DFT results

Q: What does HSE06+SOC give for electrons in AlTaO4 [Pnc2]?
A: The thermopower at 900 K for a doping level of 1e+18 cm⁻³ is -858 μV/K, the thermopower at 900 K for a doping level of 1e+19 cm⁻³ is -660 μV/K, the thermopower at 900 K for a doping level of 1e+20 cm⁻³ is -462 μV/K and the thermopower at 900 K for a doping level of 1e+21 cm⁻³ is -263 μV/K.

Task: estimate the r2SCAN+SOC result for holes in Pt2NiGe [Fmmm] (remark: The undoped crystal's own electrons and holes change the coefficient by 10 μV/K or more up to 10²¹ per cm³ at 300 K, up to 10²¹ at 600 K and up to 10²¹ at 900 K, and the second set's often at heavier doping and lower temperature too. Those values, of which some even have their sign reversed, hang on the overlap, and on giving electrons and holes the same relaxation time. HSE06 gives these bands no gap).
Answer: thermopower at 900 K for a doping level of 1e+18 cm⁻³ -9 μV/K, thermopower at 900 K for a doping level of 1e+19 cm⁻³ -9 μV/K, thermopower at 900 K for a doping level of 1e+20 cm⁻³ -6 μV/K and thermopower at 900 K for a doping level of 1e+21 cm⁻³ 20 μV/K